First-principles data

We ran r2SCAN+U on Sr3Fe2O5 (Immm) and found that its density is 5.18 g/cm³ and its energy above competing phases is 15 meV/atom.

We ran PBEsol on MnNaO2 (P-1, #2) and found that its density is 4.269 g/cm³, its mean distance to the nearest neighbour is 2.013 Å, its lattice constant a is 2.831 Å, its lattice constant b is 3.177 Å, its lattice constant c is 5.512 Å and its mean distance from the Na site to its 2 nearest neighbours is 2.338 Å. Experimentally, MnNaO2 (β, Pmmn) has a density of 4.2 g/cm³.

When Cd2In3MnZn (C2/m, #12) is calculated with r²SCAN, the density is 7.347 g/cm³, the mean distance to the nearest neighbour is 3.002 Å, the lattice constant a is 10.30 Å, the lattice constant b is 6.179 Å, the lattice constant c is 6.011 Å and the β of the conventional cell is 125.4 °.

We ran r²SCAN on F9Sr4 (I4/mmm, #139) and found that its density is 4.39 g/cm³.

When BCa2ClN2 (Pnma, #62) is calculated with r²SCAN, the density is 2.52 g/cm³, the energy above competing phases is -51 meV/atom and the cohesive energy is 5.30 eV/atom. When BCa2ClN2 (orthorhombic) is measured, the density is 2.5 g/cm³ (from X-ray cell).

When amorphous Fe69Co18Y13 is calculated with r²SCAN (remark: a learned potential made the glass), the density is 7.123 g/cm³ and the formation energy is 0.081 eV/atom.

We ran r²SCAN on ScRh3Ga2 (Cmmm) and found that its density is 9.49 g/cm³, its energy above competing phases is 30 meV/atom, its cohesive energy is 5.25 eV/atom and its states at Fermi level is 0.31 per eV per atom.

When CdZnTe2 (Pmn21) is calculated with r²SCAN, the density is 5.658 g/cm³, the mean distance to the nearest neighbour is 2.695 Å, the lattice constant a is 4.452 Å, the lattice constant b is 7.800 Å, the lattice constant c is 7.320 Å and the mean distance from the Te site to its 4 nearest neighbours is 2.746 Å.

When amorphous Ni53Ir29N13Si5 is calculated with r²SCAN (remark: a learned potential made the glass), the density is 12.718 g/cm³, the mean coordination is 10.747, the mean bond length is 2.506 Å and the formation energy is 0.142 eV/atom.

When InLaPt (P-62m, #189) is calculated with r2SCAN+rVV10, the density is 10.50 g/cm³, the energy above competing phases is -64 meV/atom, the cohesive energy is 5.43 eV/atom and the states at Fermi level is 0.77 per eV per atom.

When Ba7Bi3O2 (I4/mmm, #139) is calculated with r2SCAN+rVV10, the density is 6.41 g/cm³, the energy above competing phases is 18 meV/atom, the cohesive energy is 4.13 eV/atom and the states at Fermi level is 0.38 per eV per atom.

We ran r2SCAN+U on GeO7V2 (C2/c, #15) and found that its density is 4.83 g/cm³ and its energy above competing phases is 44 meV/atom.

We ran r2SCAN+rVV10 on SrMg2As2 (P-3m1) and found that its density is 3.83 g/cm³, its energy above competing phases is -130 meV/atom and its cohesive energy is 3.50 eV/atom.

When amorphous Si51La36Al13 oxide is calculated with r2SCAN+rVV10 (remark: a learned potential made the glass), the density is 4.087 g/cm³, the Young's modulus is 73.9 GPa, the mean coordination of the cations is 5.12, the mean bond length is 2.094 Å and the formation energy is -3.33 eV/atom.

When Gd2HfNa2O12Si3 (Ibca, #73) is calculated with r²SCAN, the density is 5.60 g/cm³, the energy above competing phases is 58 meV/atom and the cohesive energy is 6.43 eV/atom.

When (Ge0.5Ti0.26Zr0.24)O2 glass is calculated with r2SCAN+rVV10 (remark: a learned potential made the glass), the density is 4.375 g/cm³, the Young's modulus is 84.347 GPa, the mean coordination of the cations is 5.015, the mean bond length is 1.916 Å and the formation energy is -2.574 eV/atom.